First-principles data

| formula | space group | method | unit-cell volume [Å³] | number of formula units Z |
|---|---|---|---|---|
| Hf₂GeO₆ | P3̄m1, No. 164 | SevenNet-0 (machine-learned potential) | 93.68 | 1 |